First-principles data

crystal & symmetry & case & functional & remark & result \\
\hline
Mg$_2$Si$_2$As$_3$P & C2 & P vacancy & r²SCAN with HSE06 band edges & further charges may be stable & emission linewidth at 300 K for electron capture by the +1 charge state 0.28 eV \\
Ti$_3$C$_2$ & R-3m & - & DFT (r2SCAN) & - & G 70 GPa; elastic modulus 183 GPa \\
CsCl-type TiCu & - & - & DFT (r2SCAN) & - & unscreened free-carrier plasma energy ħω_p 4.23 eV; ħω of the lowest plasmon 7.08 eV; percentage of solar radiation absorbed by an opaque slab 44 %; fraction of daylight transmitted by a 10-nm-thick film 31 %; interband ε$_2$ averaged over 800–2500 nm 33 \\
Pt6Cu8SnPb & P-1 & -0.5% biaxial strain in the (001) plane & DFT (r2SCAN) & - & calculated VBM–CBM gap 0.0 eV \\
Bi2Te3-type diindium tritelluride & R-3m & under uniaxial strain of +1.2% in the [0001] direction & HSE06+D3(BJ) & - & softest optical mode frequency at q = 0 (negative if unstable) -36.48 1/cm \\
Ge$_2$SiAs$_3$ & C2/m & Se replacing As, 4i, frac. coords. 0.34 0 0.33, growth conditions minimizing the defect's E$_{form}$ & r²SCAN+rVV10 with HSE06 band edges & - & formation energy for E$_F$ in the middle of the band gap 0.96 eV \\
RbZr$_2$(AsO$_4$)$_3$ & R-3c & - & DFT (r2SCAN) & - & Froehlich coupling parameter of the electron polaron 11.1; hole Fröhlich coupling constant 6.07; effective LO phonon energy ħω_LO 61 meV \\
AgHg$_2$GaS$_4$ & I-42m & mobile holes (h⁺) & HSE06 with spin–orbit coupling & - & Seebeck coefficient at 300 K and a carrier concentration of 1e+18 cm⁻³ 592 μV/K; Seebeck coefficient at 300 K and a carrier concentration of 1e+19 cm⁻³ 395 μV/K; Seebeck coefficient at 300 K and a carrier concentration of 1e+20 cm⁻³ 211 μV/K; Seebeck coefficient at 300 K and a carrier concentration of 1e+21 cm⁻³ 82 μV/K \\
Ir$_8$ZnSn$_{15}$ & F-43m & - & hybrid DFT (HSE06) & - & density of states within about 0.4 eV of the Fermi energy 0.375 states/eV per atom \\
Tl$_3$AcNp$_2$Te$_6$ & C2/m & - & r²SCAN+rVV10 & - & d$_{NN}$(Np–Te) 3.17 Å; d$_{NN}$(Ac–Te) 3.30 Å; d$_{NN}$(Tl–Te) 3.40 Å \\
LaIr6Sn4 & P-6m2 & neutral Ar interstitial, 33-atom cell, from the pure elements & DFT-PBEsol & - & formation energy 6.9 eV \\
ScCuZnAl & F-43m & - & DFT (r2SCAN) & - & elastic stiffness C11 152 GPa; elastic stiffness C12 85.3 GPa; elastic stiffness C44 79.6 GPa \\
CaLaCo4P4 & P4/mmm & - & DFT (r2SCAN) & - & saturation magnetization 0.23 T; spin polarisation at the Fermi level 13 % \\
(0 1 0)-oriented LiCuCO$_3$ surface & Ibca & - & DFT (r2SCAN) & - & E$_{vac}$ − E$_{VBM}$ 4.6 eV \\
TiPd$_4$Pt & C2/m & - & DFT (r2SCAN) & - & unscreened free-carrier plasma energy ħω_p 4.59 eV; minimum unscreened plasma energy over polarizations 4.33 eV; ħω of the lowest plasmon 8.45 eV; quasi-static Q$_{LSPR}$ (−ε$_1$/ε$_2$) at 633 nm 0.18; percentage of solar radiation absorbed by an opaque slab 33 %; fraction of daylight transmitted by a 10-nm-thick film 13 % \\
Ba$_2$YAuO$_6$ & Fm-3m & for T = 300 K & DFT (r2SCAN) & - & phonon frequency at which cumulative κ$_{lat}$ reaches 50% of the total 85 1/cm; phonon frequency at which cumulative κ$_{lat}$ reaches 90% of the total 236 1/cm \\
MnSc$_2$NpO$_8$ & Cmmm & - & r²SCAN+U & - & d$_{NN}$(Mn–O) 1.89 Å; d$_{NN}$(Np–O) 2.00 Å; d$_{NN}$(Sc–O) 2.03 Å \\
Ti$_3$Mo$_2$Ni & P4/mmm & Hf replacing Mo, 1 out of 8 & DFT-PBEsol & - & substitutional energy 0.6 eV \\
ZrCuSi$_2$ & P4/nmm & paired Cu-on-Si and Si-on-Cu antisites, charge: 0 & DFT (r2SCAN) & - & formation energy of a close antisite pair 1.22 eV \\
TiW & R3 & neutral Ti vacancy (12-fold site), 32-atom host supercell, W-rich regime & DFT (r2SCAN) & - & formation energy 3.0 eV \\
Rb3PuCl7 & Cm & - & r²SCAN+rVV10 & - & V/N 33 Å³ per atom \\
ScMg$_2$ & Cmcm & - & DFT (r2SCAN) & - & DOS at E$_F$ 0.82 per eV per atom \\
antifluorite Na$_2$O(111) deposited on hexagonal MoSe$_2$(0001) & - & - & r²SCAN+rVV10 with HSE06 band edges & - & valence band lineup (film measured from the substrate) 0.282 eV; conduction band lineup (film measured from the substrate) 2.47 eV \\
Fe2IrPd2Pt2 & C2/m & - & DFT (r2SCAN) & metallic, and in good metals electrons carry most of the heat & bulk-to-shear modulus ratio 2.71; P-wave velocity V$_P$ 4.67 km/s; speed of sound (transverse waves) 2.32 km/s; average sound velocity 2.60 km/s; Debye characteristic temperature 319 K; amorphous limit of the lattice thermal conductivity 0.88 W m-1 K-1 \\
MnSiF6 & R-3 & - & r²SCAN+U & - & formation energy per atom -3.3 eV atom⁻¹ \\
AgZnCr$_4$S$_8$ & F-43m & - & DFT (r2SCAN) & - & average on-site harmonic force constant for silver 91 N/m; average on-site harmonic force constant for zinc 92 N/m; average on-site harmonic force constant for chromium 162 N/m; average on-site harmonic force constant for sulfur 144 N/m \\
In$_5$N$_2$P$_2$Sb & R3m & - & DFT-PBEsol & - & softest optical mode frequency at q = 0 (negative if unstable) 22.15 1/cm \\
HfSn$_2$GeO$_8$ & Cmm2 & - & DFT (LDA) & doubtful: it includes the strain energy of another functional's geometry & formation energy per atom -2.5 eV atom⁻¹ \\
κ-aluminium oxide & - & for T = 300 K & DFT (r2SCAN) & - & intragranular κ$_{lat}$ along the a axis (grain size 100 nm) 8.1 W m-1 K-1; intragrain lattice thermal conductivity along b for a grain size of 100 nm 6.1 W m-1 K-1; κ$_L$ ∥ c (within one 100 nm grain) 5.7 W m-1 K-1 \\
Ti$_3$Al$_{0.75}$Ga$_{0.25}$ & P6$_3$/mmc & configurationally random alloy & DFT (r2SCAN) & - & formation energy per atom -0.3 eV atom⁻¹ \\
Ta$_3$Ge$_5$As & C2 & - & DFT (r2SCAN) & - & density of states within about 0.4 eV of the Fermi energy 0.315 states/eV per atom; shear modulus (VRH average) 112.6 GPa; polycrystalline Young's modulus (Hill) 273.6 GPa; maximum phonon frequency at Γ (simulation cell) 253.6 1/cm; ΔH$_{mix}$ relative to TaGe$_2$ (P6222) and TaAs$_2$ (P6222) -5.857 meV/atom; Voigt-Reuss-Hill Poisson ratio ν$_{VRH}$ 0.215 \\
W$_3$O$_7$F & Cmmm & - & r²SCAN+U & - & principal component of the electric field gradient at the fluorine site 15.7 ×10²¹ V/m²; electric field gradient asymmetry η at the fluorine nucleus 0.03 \\